Simulation summary

r2SCAN+D3(BJ) predicts that Hf1 Se3 Te3 Ti1 Zr1 (Cm, #8) has a unit cell volume (18 atoms) of 487.1 Å³ and a volume per atom of 27.06 Å³. LDA gives wurtzite CuCl (P63mc) a conventional cell volume of 71.80 Å³ and a number of atoms in the cell of 4. r2SCAN gives Mg3 Ni4 O8 (R-3m, #166) a cell volume (hexagonal axes) of 428.8 Å³, a number of atoms in the cell of 45 and a volume per atom of 9.530 Å³. LDA gives B1 In1 N1 P1 (P3m1, #156) a unit-cell volume of 54.27 Å³ and a number of formula units Z of 1. r2SCAN predicts that Al2 N1 Ti2 (R-3m, #166) has a unit-cell volume (hexagonal axes) of 215.5 Å³, a number of formula units Z of 3 and a volume per atom of 14.37 Å³. r2SCAN predicts that hexagonal Be3N2 has a unit cell volume (10 atoms) of 67.77 Å³. r2SCAN predicts that Ti6AgAu (Pm-3) has a volume of the conventional unit cell (8 atoms) of 133.0 Å³ and a volume per atom of 16.62 Å³. SevenNet-l3i5+D3(BJ) (machine-learned potential) predicts that C1 O1 Te1 (R3m, #160) has a unit-cell volume (hexagonal axes, Z = 3) of 238.4 Å³. r2SCAN+rVV10 gives Al2 Co6 Y1 Zr3 (R3m, #160) a unit-cell volume (hexagonal axes) of 518.7 Å³ and a number of atoms in the cell of 36. r2SCAN gives Nb2Rh6B (P4/mmm) a volume of the unit cell (9 atoms) of 125.1 Å³ and a volume per atom of 13.90 Å³. HSE06 gives cubic Y2O3 (Ia-3, #206) a unit cell volume (80 atoms) of 1187 Å³. PBEsol gives AgAu3Sc4O8 (R-3m) a unit-cell volume (hexagonal axes, Z = 3) of 649.4 Å³. r2SCAN+rVV10 gives Ca4 Sb1 Te3 (Pm-3m, #221) a unit-cell volume (Z = 1) of 255.7 Å³ and a volume per atom of 31.96 Å³. r2SCAN predicts that As2 S11 Si4 (Cm, #8) has a unit cell volume of 1085 Å³ and a number of atoms in the cell of 34. PBEsol gives Cu1 In1 Mg1 Ti1 (P4mm, #99) a unit cell volume of 68.89 Å³ and a number of formula units Z of 1. r2SCAN+rVV10 gives SnTe (P3m1) a volume of the conventional unit cell (2 atoms) of 71.20 Å³. HSE06 predicts that 1T-LiTiS2 (P-3m1) has a unit-cell volume of 66.12 Å³ and a number of formula units Z of 1. r2SCAN gives dhcp Ag a volume of the unit cell of 69.30 Å³ and a number of atoms in the cell of 4. r2SCAN predicts that Al1 Ga1 Hf1 (P4/nmm, #129) has a volume of the unit cell (6 atoms) of 103.9 Å³. r2SCAN+D3(BJ)-ATM gives O4 P1 Ta1 (Cm, #8) a unit cell volume (12 atoms) of 160.7 Å³. PBEsol predicts that Cu3 Hf2 Ti2 (P3m1, #156) has a conventional cell volume of 107.9 Å³ and a number of formula units Z of 1. r2SCAN+rVV10 predicts that Sc2 Se1 Te2 (Cmc21, #36) has a cell volume V of 1108 Å³, a number of atoms in the cell of 40 and a volume per atom of 27.69 Å³. optB88-vdW gives Al2 Si2 Y1 (P-3m1, #164) a cell volume V (Z = 1) of 100.8 Å³. PBE gives ZnS2 (Pa-3) a unit-cell volume (12 atoms) of 215.7 Å³. r2SCAN predicts that Er1 Nd3 O8 Rb4 (R-3m, #166) has a unit-cell volume (hexagonal axes, Z = 3) of 878.9 Å³. HSE06 predicts that O3 Si1 Zn1 (R3c, #161) has a unit cell volume (hexagonal axes) of 250.6 Å³, a number of atoms in the cell of 30 and a volume per atom of 8.353 Å³. rev-vdW-DF2 predicts that Mg1 O3 Se1 (R-3, #148) has a unit cell volume (hexagonal axes, 30 atoms) of 396.3 Å³ and a volume per atom of 13.21 Å³. PET-MAD-S 1.6 (machine-learned potential) gives ZnS (P63/mmc) a volume of the conventional unit cell of 77.32 Å³ and a number of atoms in the cell of 4. r2SCAN+rVV10 predicts that Cl3 Cs1 Sr1 (Pnma, #62) has a cell volume V (20 atoms) of 693.2 Å³ and a volume per atom of 34.66 Å³. r2SCAN+rVV10 predicts that In1 Rb1 S4 Y2 (P-6m2, #187) has a unit cell volume (8 atoms) of 208.8 Å³. PBEsol gives Br4 Li3 Na1 (Pm-3m, #221) a unit cell volume of 172.8 Å³ and a number of formula units Z of 1. HSEsol gives Ba3 Mg1 O9 Ta2 (P-3m1, #164) a conventional cell volume (Z = 1) of 199.8 Å³ and a volume per atom of 13.32 Å³.